triclinic CaSiB2O6 (P1)
functional: HSE
cell volume (10 atoms): 99.90 Å³
volume per atom: 9.990 Å³